Calculated properties

Ga₃IrCa₄ (Pmm2) by r2SCAN -> E_above_hull 37 meV per atom, atomization energy per atom 3.53 eV atom⁻¹, density of states at the Fermi level 0.55 per eV per atom, bare electronic specific heat coefficient γ 10.40 mJ/(mol K²), density 4.63 g cm⁻³, formation energy with SOC -0.524 eV atom⁻¹
AlGa₃PtNi₃ (R3) by r2SCAN -> E_above_hull 55 meV per atom, atomization energy per atom 4.49 eV atom⁻¹, density of states at the Fermi level 0.28 per eV per atom, bare electronic specific heat coefficient γ 5.36 mJ/(mol K²), density 9.75 g cm⁻³, formation energy with SOC -0.518 eV atom⁻¹
RuNbGe (Ima2) by r2SCAN -> E_above_hull 0.0 meV per atom, atomization energy per atom 6.01 eV atom⁻¹, density of states at the Fermi level 0.60 per eV per atom, bare electronic specific heat coefficient γ 4.20 mJ/(mol K²), density 9.62 g cm⁻³
Au₂GdSi₂ (I4/mmm) by r2SCAN -> E_above_hull 0.0 meV per atom, atomization energy per atom 4.64 eV atom⁻¹, density of states at the Fermi level 0.23 per eV per atom, bare electronic specific heat coefficient γ 2.75 mJ/(mol K²), density 10.88 g cm⁻³, formation energy with SOC -0.619 eV atom⁻¹
InIrRhNb (I-4m2) by r2SCAN -> E_above_hull 66 meV per atom, atomization energy per atom 5.84 eV atom⁻¹, density of states at the Fermi level 0.35 per eV per atom, bare electronic specific heat coefficient γ 3.28 mJ/(mol K²), density 12.93 g cm⁻³, formation energy with SOC -0.489 eV atom⁻¹
Th₂KSe₆ (Immm) by r2SCAN+rVV10 -> E_above_hull 0.0 meV per atom, atomization energy per atom 5.01 eV atom⁻¹, density of states at the Fermi level 0.08 per eV per atom, bare electronic specific heat coefficient γ 1.71 mJ/(mol K²), density 6.34 g cm⁻³, formation energy with SOC -1.690 eV atom⁻¹
InFeMn₂C (P4/mmm) by r2SCAN -> E_above_hull 27 meV per atom, atomization energy per atom 4.27 eV atom⁻¹, density of states at the Fermi level 0.22 per eV per atom, bare electronic specific heat coefficient γ 2.55 mJ/(mol K²), density 7.43 g cm⁻³
Ga₆IrRh₅ (Immm) by r2SCAN -> E_above_hull 0.0 meV per atom, atomization energy per atom 4.96 eV atom⁻¹, density of states at the Fermi level 0.36 per eV per atom, bare electronic specific heat coefficient γ 10.2 mJ/(mol K²), density 11.46 g cm⁻³, formation energy with SOC -0.674 eV atom⁻¹